First-principles data

r2SCAN+rVV10 run on Cs2 Ge1 O2 (P-1) finished: Bader volume averaged over Cs sites = 34.5 Å³, Bader volume averaged over Ge sites = 23.7 Å³, Bader volume averaged over O sites = 16.5 Å³
DFT-r2SCAN run on intermetallic Y5Pb3 (P63/mcm) finished: Bader volume averaged over Y sites = 20.9 Å³, Bader volume averaged over Pb sites = 43.6 Å³
DFT-r2SCAN run on hexagonal La2O3 (P-3m1), La vacancy (remark: the host may rearrange around v_La(0); the host may rearrange around v_La(-1)) finished: (0/-) acceptor level above the valence band = 0.44 eV
DFT-HSE06 run on actinium aluminum oxide (AcAlO3) (Pm-3m) finished: net spin moment = 0.00 μB/atom
rVV10 run on indium gallium sulfide (InGaS2) (R3m), on the lattice of InGaSe2 finished: lowest zone-center optical phonon frequency (negative if imaginary) = 13.07 cm^-1
DFT-HSE06 run on intermetallic Fe2Pt (Fd-3m) finished: N(E) within ~0.2 eV of E_F = 0.351 states/eV per atom, spin polarisation near the Fermi level = -43.07 %, highest spin moment of any atom = 3.135 Bohr magnetons
r2SCAN+rVV10 run on CaAu (Cmcm), (111) surface finished: specific surface energy = 0.82 J/m^2
r2SCAN+rVV10 shifted to the HSE06 gap run on P1 Sb1 Sn1 Zn1 (I212121) finished: index of refraction along a at a wavelength of 589 nm = 4.31, index of refraction for b-polarized light (589 nm) = 4.39, refractive index along the c axis at 589 nm = 4.52
DFT-r2SCAN run on lithium tantalum oxide (LiTa3O8) (P21/c) finished: highest polar LO phonon frequency = 927 cm^-1
DFT-r2SCAN run on elpasolite Cs2NaYF6 (Fm-3m), temperature: 300 finished: lattice contribution to the thermal conductivity at 300 K, maximized over direction (Boltzmann equation, r2SCAN functional) = 1.00 W/mK, mean κ_lat at 300 K with no phonon–isotope scattering (r2SCAN phonon BTE) = 1.00 W/mK, four-phonon (4ph) share of scattering among the phonons responsible for heat transport at 300 K from the Peierls–Boltzmann equation in r2SCAN = 17.0 %, phonon mean free path at 50% cumulative lattice thermal conductivity at 300 K (BTE, r2SCAN) = 10.3 nm, r2SCAN-BTE κ_l ∥ a at 300 K = 1.00 W/mK, b-axis κ_l at T = 300 K obtained by solving the BTE with the r²SCAN functional = 1.00 W/mK
DFT-r2SCAN run on intermetallic Au2Zn2Al (Pmmn) finished: real part of the dielectric function at 633 nm = -19, imaginary part of the dielectric function at 633 nm = 10
DFT-HSE06 run on intermetallic IrCoCu2Al6 (P-3m1), P-3m1 order with 33% unlike pairs finished: N(E) within ~0.4 eV of E_F = 0.204 states/eV per atom
DFT-r2SCAN run on intermetallic Co2Be9Al (P-4m2) finished: volume = 8.4 Å3/atom
DFT-r2SCAN run on intermetallic Pd3Zn2In2 (C2/m) finished: zz component of the Zn electric-field-gradient tensor in its principal axis system = -4.24 ×10²¹ V/m², η of the EFG at Zn = 0.99, Zn NQCC (absolute value) = 12.5 MHz, position of the highest-frequency peak in the zinc NQR spectrum = 3.31 MHz, zz component of the In electric-field-gradient tensor in its principal axis system = 9.98 ×10²¹ V/m², η of the EFG at In = 0.22
DFT-r2SCAN run on Na2 O1 S2 Ti1 (P21/c) finished: zz component of the Ti electric-field-gradient tensor in its principal axis system = -2.78 ×10²¹ V/m², η of the EFG at Ti = 0.47, Ti NQCC (absolute value) = 16.6 MHz, position of the highest-frequency peak in the titanium NQR spectrum = 3.47 MHz, zz component of the O electric-field-gradient tensor in its principal axis system = 0.79 ×10²¹ V/m², η of the EFG at O = 0.94
HSE06 with spin–orbit coupling run on YHSe (P-6m2), holes finished: maximum power factor divided by relaxation time at 300 K = 2.8 ×10¹⁰ W/(m K² s), maximum power factor divided by relaxation time at 600 K = 7.4 ×10¹⁰ W/(m K² s), maximum power factor divided by relaxation time at 900 K = 13 ×10¹⁰ W/(m K² s)
PET-OMat-S (machine-learned potential) run on intermetallic Ti2Fe3Al (P4/mmm) finished: E_form = -0.42 eV/atom
DFT-r2SCAN run on intermetallic Zr4TiFe5 (P4/mmm) finished: saturation magnetisation μ_0M_s = 0.30 T, spin polarization at the Fermi level = -35 %
DFT-r2SCAN run on intermetallic ZrTi2Nb2 (P2/c) finished: net spin moment = 0.00 μB/atom
r2SCAN+rVV10 run on Tl3La2CeTe6 (C2/m) finished: separation of the two highest valence bands in the VBM spin channel = 0.05 eV, absolute energy difference between the majority- and minority-spin VBMs = 0.01 eV
DFT-r2SCAN run on gallium aluminum nitride (Ga3AlN4) (Pmn21) finished: bulk modulus B = 201 GPa
DFT-r2SCAN run on Ag1 O5 Se1 V1 (Pbcm) finished: Δa/a_0 in percent at a ΔV/V_0 of 1% = 0.99, percentage b-axis strain at 1% volumetric strain = -0.03, percent expansion of the c axis for 1% volume expansion = 0.03
r2SCAN+rVV10 and r2SCAN run on Al2Se2S (Imm2) finished: maximum e_33 over all directions = 0.26 C/m², maximum longitudinal piezoelectric coefficient d_33* = 4.3 pC/N, largest shear piezoelectric modulus d = 10.4 pC/N, abs(d_h) = 1.0 pC/N, longitudinal g_max = 68.0 mV m/N, highest thickness coupling coefficient k_t² = 1.3 %
DFT-r2SCAN run on barium magnesium gallium germanide (Ba2MgGa4Ge3) (P-4m2) finished: Mg NQCC (absolute value) = 5.87 MHz, position of the highest-frequency peak in the magnesium NQR spectrum = 1.76 MHz